Computed values

When AlGaP₂ [P4̄m2, No. 115] is calculated with r2SCAN+D3(BJ), the cell volume V is 81.32 Å³ and the number of formula units Z is 1. We ran r2SCAN on Cu8Ni4Fe3AlS16 [P-4] and found that its cell volume V (Z = 1) is 561.3 Å³ and its volume per atom is 17.54 Å³. When PdTiAs [P6̄2m, No. 189] is calculated with r2SCAN, the cell volume V is 142.3 Å³ and the number of atoms in the cell is 9. We ran PBEsol on MoCuF₆ [R3̄, No. 148] and found that its cell volume V (hexagonal axes) is 313.3 Å³ and its number of atoms in the cell is 24. We ran r2SCAN on Si₆C₅Ge [Pmm2, No. 25] and found that its cell volume V is 139.1 Å³, its number of atoms in the cell is 12 and its volume per atom is 11.59 Å³. We ran r2SCAN on Cd₄SSe₃ [C2/m, No. 12] and found that its cell volume V is 356.8 Å³, its number of atoms in the cell is 16 and its volume per atom is 22.30 Å³. We ran SCAN on sulvanite-type copper niobium sulfide and found that its cell volume V is 162.9 Å³ and its number of formula units Z is 1. When Hg₂Cd₂SeTe₃ [R3̄m, No. 166] is calculated with PBEsol, the cell volume V (hexagonal axes) is 625.5 Å³ and the number of formula units Z is 3. We ran r2SCAN on Os₅Ta₄Gd [P2/m, No. 10] and found that its cell volume V is 168.4 Å³ and its number of formula units Z is 1. We ran r2SCAN+rVV10 on C₁₇H₁₉N [P1̄, No. 2] and found that its cell volume V (74 atoms) is 634.9 Å³. We ran HSE06 on CaSr₄O₅ [R3̄m, No. 166] and found that its cell volume V (hexagonal axes) is 492.9 Å³, its number of atoms in the cell is 30 and its volume per atom is 16.43 Å³. We ran PET-MAD-S 1.6 (machine-learned potential) on InPd [Cmcm, No. 63] and found that its cell volume V is 161.2 Å³ and its number of formula units Z is 4. When PtNi₃N [Pm3̄m, No. 221] is calculated with r2SCAN, the cell volume V (Z = 1) is 53.90 Å³. When AuCd₃Ba₂Ge₄ [C222, No. 21] is calculated with r2SCAN, the cell volume V (20 atoms) is 486.9 Å³ and the volume per atom is 24.34 Å³. When rock-salt LuTe [Fm-3m] is calculated with PBE, the cell volume V (8 atoms) is 220.6 Å³. We ran r2SCAN+rVV10 on NiZn₂Ba₃O₆ [C2, No. 5] and found that its cell volume V (Z = 2) is 396.0 Å³ and its volume per atom is 16.50 Å³. When BiAlCd₂O₆ [R3, No. 146] is calculated with r2SCAN, the cell volume V (hexagonal axes) is 353.3 Å³ and the number of atoms in the cell is 30. We ran PBEsol on RaSeO₄ [I4₁/a, No. 88] and found that its cell volume V (24 atoms) is 397.7 Å³. We ran r2SCAN on RuCrV₂ [P4/mmm, No. 123] and found that its cell volume V is 51.64 Å³, its number of formula units Z is 1 and its volume per atom is 12.91 Å³. We ran rVV10 on Zr2S2SeTe [P3m1] and found that its cell volume V is 154.2 Å³ and its number of formula units Z is 1. We ran LDA on Al2GaN3 [P-3m1] and found that its cell volume V is 50.82 Å³ and its number of atoms in the cell is 6. We ran PBEsol on MoWNb₂ [C2/m, No. 12] and found that its cell volume V is 130.8 Å³, its number of atoms in the cell is 8 and its volume per atom is 16.36 Å³. We ran PBEsol on Ga₄SbAs₂P [P4̄2m, No. 111] and found that its cell volume V (8 atoms) is 187.2 Å³. We ran r2SCAN on Ti₄Ba₄P₇N [I4̄2m, No. 121] and found that its cell volume V is 776.4 Å³ and its number of formula units Z is 2. We ran r2SCAN0 on zircon-type ytterbium orthovanadate and found that its cell volume V is 304.8 Å³ and its number of formula units Z is 4. When γ-TaNO is calculated with PET-MAD-S 1.6 (machine-learned potential), the cell volume V (24 atoms) is 322.0 Å³. When RhWTaTi [F4̄3m, No. 216] is calculated with LDA, the cell volume V (16 atoms) is 241.7 Å³. We ran PET-OMAD-S (machine-learned potential) on Li₃OCl (lithium oxychloride) [Pm3̄m, No. 221] and found that its cell volume V is 56.47 Å³ and its number of formula units Z is 1. We ran HSE06 on scheelite-type zirconium silicate and found that its cell volume V is 234.5 Å³ and its number of atoms in the cell is 24. When 2H-niobium diselenide [P6₃/mmc, No. 194] is calculated with rev-vdW-DF2, the cell volume V is 132.7 Å³ and the number of formula units Z is 2. When CeRuSbO [P4/nmm] is calculated with HSE06, the cell volume V (8 atoms) is 156.3 Å³. We ran r2SCAN+U on V₃Mn₂Pb₂NaO₁₂ [C2/c, No. 15] and found that its cell volume V is 1089 Å³ and its number of atoms in the cell is 80.